1. TlBiPo2 in P63/mmc: r2SCAN+rVV10 total magnetic moment 0.00 μB per formula unit